{"compound": "MnIrO4", "space_group": "I41md", "method": "r2SCAN", "calculated band gap [eV]": 0.12}